| Compound | Symmetry | Method | Remark | Unit cell volume (Z = 2) [Å³] | Volume per atom [Å³] |
|---|---|---|---|---|---|
| FeNaSe2 | I-4m2 | DFT-LDA | not the ground state; doubtful | 155.9 | 19.48 |